When luzonite-type In3GaAs4 (P-43m) is calculated with r2SCAN+rVV10, the volume of the conventional unit cell (8 atoms) is 213.1 Å³.
We ran r2SCAN+rVV10 on rock-salt strontium telluride (Fm3̄m) and found that its unit cell volume is 296.2 Å³, its number of atoms in the cell is 8 and its volume per atom is 37.03 Å³.